First-principles data

Calculations on KHgScF6 (space group P-31c) with r2SCAN shifted to the HSE06 gap yield a threshold energy for direct absorption of 1 per micrometer of 5.90 eV, a calculated absorption onset energy minus bandgap of 0.51 eV, a threshold energy for direct absorption of 10 per micrometer of 6.82 eV, an α at 589 nm (direct transitions only) of 0.00 per μm and a limiting efficiency of a 0.5-micrometre-thick solar cell based on the direct absorption spectrum of 0.0 %.
With r2SCAN+rVV10 shifted to the HSE06 gap, we obtain for KScGe₂Br₈ (space group P1̄, no. 2) a threshold energy for direct absorption of 1 per micrometer of 3.73 eV, a calculated absorption onset energy minus bandgap of 0.13 eV, a threshold energy for direct absorption of 10 per micrometer of 3.81 eV, an α at 589 nm (direct transitions only) of 0.00 per μm and a limiting efficiency of a 0.5-micrometre-thick solar cell based on the direct absorption spectrum of 0.4 %.
With r2SCAN+U shifted to the HSE06 gap, we obtain for ZnCoMnF₆ (space group P3̄1c, no. 163) a threshold energy for direct absorption of 1 per micrometer of 5.57 eV, a calculated absorption onset energy minus bandgap of 1.15 eV, a threshold energy for direct absorption of 10 per micrometer of 7.43 eV, an α at 589 nm (direct transitions only) of 0.00 per μm and a limiting efficiency of a 0.5-micrometre-thick solar cell based on the direct absorption spectrum of 0.0 %.
Calculations on NaMnIn₂Cl₅ (space group Cmc2₁, no. 36) with r2SCAN+U+rVV10 shifted to the HSE06 gap yield a threshold energy for direct absorption of 1 per micrometer of 3.20 eV, a calculated absorption onset energy minus bandgap of 0.02 eV, a threshold energy for direct absorption of 10 per micrometer of 3.93 eV, an α at 589 nm (direct transitions only) of 0.00 per μm and a limiting efficiency of a 0.5-micrometre-thick solar cell based on the direct absorption spectrum of 2.8 %.